First-principles data

* VAu4 (I4/m): PBEsol+SOC (remark: not the ground state) total magnetization per formula unit 1.88 Bohr magnetons
* BaLuCuS3 (No. 63): r2SCAN+rVV10 total magnetization per formula unit 0.00 Bohr magnetons
* MnSbF8 (No. 12): r2SCAN+U+rVV10 total magnetization per formula unit 0.00 Bohr magnetons
* MnFe3PtNi3 (No. 8): N12 (remark: not the ground state) total magnetization per formula unit 11.53 Bohr magnetons
* KNa2CoO4 (No. 121): r²SCAN total magnetization per formula unit 0.00 Bohr magnetons
* Fe7Ni3 (C2/m): r²SCAN total magnetization per formula unit 21.10 Bohr magnetons
* TcP (No. 216): HSE06+D3 total magnetization per formula unit 0.00 Bohr magnetons
* RuTiAl (No. 107): LAK (remark: another spin order may be lower) total magnetization per formula unit 0.98 Bohr magnetons